## ZrMnSb [No. 129]
MACE-MPA-0 (machine-learned potential) results
remark: doubtful: it relaxed to a cell whose proportions differ from the given one's by over 8%
softest optical mode frequency at q = 0 (negative if unstable): 78.37 cm-1

## CaSbO2Cl [Cmcm]
r2SCAN results
energy offset between the first and second valence bands: 0.59 eV